Calculated properties

trigonal SrZn$_{2}$As$_{2}$ (P$\bar{3}$m1, #164) was studied in a model fitted to full electron-phonon transport (PBEsol, on bands fitted to HSE06's), where its optimized power factor S²σ for electron doping (directional mean, model calibrated on full matrix elements) equals 19 μW/(cm K²).